Computed values

With MS-B86bl, we obtain for the Ti-Ru compound Ti2Ru in P-3m1, No. 164 (remark: another spin order may be lower) a net moment of 1.26 μB/formula unit. With r2SCAN meta-GGA, we obtain for BCCa2N in Cm, No. 8 a net moment of 0.00 μB/formula unit. With r2SCAN meta-GGA, we obtain for calcium lanthanum antimonide (Ca2La2Sb3) in I213, No. 199 a net moment of 0.96 μB/formula unit. With DFT (PBE), we obtain for Bi2GdIO4 in P4/mmm, No. 123 a net moment of 0.00 μB/formula unit. Calculations on the Ni-In-Sn compound Ni12In3Sn in P4/mmm, No. 123 with DFT-LDA (remark: another spin order may be lower) yield a net moment of 1.89 μB/formula unit. With r2SCAN meta-GGA, we obtain for SrCo2O4 in P21/m a net moment of 0.00 μB/formula unit. With r2SCAN meta-GGA, we obtain for WC-type SeZr a net moment of 0.00 μB/formula unit. Calculations on CeAu3Al7 in R-3c with r2SCAN meta-GGA yield a net moment of 0.00 μB/formula unit. Calculations on NaNbB2O6 in Cmc21 with r2SCAN meta-GGA yield a net moment of 0.00 μB/formula unit. Calculations on potassium gold telluride (KAuTe) in P63/mmc, No. 194 with r2SCAN+rVV10 yield a net moment of 0.00 μB/formula unit. Calculations on defect chalcopyrite Ga2S4Zn with r2SCAN+rVV10 yield a net moment of 0.00 μB/formula unit. Calculations on LaO14P5 in P21/c, No. 14 with r2SCAN meta-GGA yield a net moment of 0.00 μB/formula unit. Calculations on VPt2S6 in C2/m with PBE+D3(BJ) (remark: another spin order may be lower) yield a net moment of 1.14 μB/formula unit. With PBEsol+U, we obtain for SrVF6 in R-3m (remark: another spin order may be lower) a net moment of 1.00 μB/formula unit. With r2SCAN+U, we obtain for KO9OsSr2Ti2 in P4mm, No. 99 a net moment of 0.00 μB/formula unit. Calculations on yttrium cobalt boride (YCo2B6) in C2/m, No. 12 with DFT (PBE) yield a net moment of 0.00 μB/formula unit. With r2SCAN meta-GGA, we obtain for Gd2CCl in R-3m a net moment of 14.63 μB/formula unit. With r2SCAN meta-GGA, we obtain for ZnRhCrO4 in P4322 a net moment of 0.00 μB/formula unit. With r2SCAN meta-GGA, we obtain for Cs2La2Ti3O10 in I4/mmm a net moment of 0.00 μB/formula unit. With vdW-DF-C09, we obtain for the Mn-Ni-Co-Pd compound MnNiCoPd in P4mm, No. 99 (remark: another spin order may be lower) a net moment of 6.44 μB/formula unit. With r2SCAN meta-GGA, we obtain for nickel carbide (Ni3C) in R-3c, No. 167 a net moment of 0.00 μB/formula unit. With DFT (PBEsol), we obtain for the Er-Nb-Al compound ErNbAl4 in F-43m, No. 216 (remark: another spin order may be lower) a net moment of 2.78 μB/formula unit. With r2SCAN meta-GGA, we obtain for NSiTi2 in P63/mmc, No. 194 a net moment of 0.00 μB/formula unit. Calculations on AsBaCdF in P4/nmm, No. 129 with HSE06 hybrid DFT yield a net moment of 0.00 μB/formula unit. Calculations on the Nb-Rh-Bi compound NbRhBi in F-43m, No. 216 with r2SCAN meta-GGA (remark: doubtful; another spin order may be lower) yield a net moment of 1.00 μB/formula unit. Calculations on the Mo-Fe compound MoFe3 in P63/mmc, No. 194 with PBEsol+SOC yield a net moment of 1.05 μB/formula unit. With r2SCAN+rVV10, we obtain for Al2GeSe6Zn in P1, No. 1 a net moment of 0.00 μB/formula unit. Calculations on sodium platinum hydride (Na2PtH4) in I4/mmm, No. 139 with r2SCAN meta-GGA yield a net moment of 0.00 μB/formula unit. With DFT (PBEsol), we obtain for Li3NbO4 in P-3m1 a net moment of 0.00 μB/formula unit. Calculations on magnesium zirconium tin oxide (MgZrSnO4) in I4/mmm, No. 139 with r2SCAN+rVV10 yield a net moment of 0.00 μB/formula unit. Calculations on AgCd2InSe4 in I-42m with HSE06+D3 yield a net moment of 0.00 μB/formula unit. Calculations on the Pr-Zn compound Pr6Zn5 in Immm, No. 71 with r2SCAN meta-GGA (remark: 4f moments left out) yield a net moment of 0.00 μB/formula unit.